Calculated properties

With r²SCAN, we obtain for CuTaO3 (Pnma) an electron density of states mass of 2.5 m_e, an effective density of conduction states at 300 K of 9.7e+19 per cm³, a distance to the next conduction band of 0.00 eV, a hole mass of 7.2 m_e, a hole density of states mass of 11 m_e and an effective density of valence states at 300 K of 8.9e+20 per cm³.
Calculations on monoclinic K3Mg2PaSe6 (C2/m) with r²SCAN+rVV10 yield a calculated least direct gap of 1.90 eV and a calculated band gap with spin-orbit coupling of 1.75 eV.
Calculations on tetragonal ScPdCuSi2 (I-4m2) with r²SCAN yield a bulk modulus of 141 GPa.
Calculations on niocalite (Ca7NbSi4O17F) with r²SCAN yield an electrons per atom (filled shells, F 2p) of 5.8 and a band centre from the valence band top (filled shells, F 2p) of -3.64 eV.
Calculations on tetragonal KBa4Bi3O (I4/mcm) with HSE yield a calculated band gap of 1.31 eV.
Calculations on tetragonal K3Mn2Br2Cl5 (I4/mmm) with r²SCAN+U+rVV10 yield an electrons per atom (filled shells, K 3p) of 6.0, a band centre from the valence band top (filled shells, K 3p) of -12.22 eV, an electrons per atom (filled shells, Mn 3d) of 5.2, a band centre from the valence band top (filled shells, Mn 3d) of -2.67 eV, an electrons per atom (filled shells, Br 4p) of 5.7 and a band centre from the valence band top (filled shells, Br 4p) of -1.11 eV.
With r²SCAN, we obtain for hexagonal SrAl (P6_3/mmc) a density of states within about 0.2 eV of the Fermi level of 0.505 states/eV per atom.
Calculations on monoclinic UO2Cl2·H2O (P2_1/m) (spin polarization neglected) with r²SCAN+rVV10 yield a calculated band gap of 2.37 eV.